Calculated properties

| compound | space group | method | remark | result |
|---|---|---|---|---|
| Na6Ge2S7 | #15 | r2SCAN | - | cell volume (60 atoms) 1382 Å³ |
| Ta4Si3 | Cmcm | r2SCAN | - | cell volume (Z = 4) 439.3 Å³; volume per atom 15.69 Å³ |
| C4O6 | #14 | rVV10 | - | cell volume (20 atoms) 222.7 Å³; volume per atom 11.14 Å³ |
| TiPd2 | #71 | PET-OMAD-S (machine-learned potential) | doubtful: it relaxed to a cell whose proportions differ from the given one's by over 8% | cell volume (6 atoms) 88.39 Å³ |